Calculated properties

ZnEuAsF (space group P4/nmm)
functional: DFT-r2SCAN
largest sphere-integrated spin magnetic moment: 6.72 μB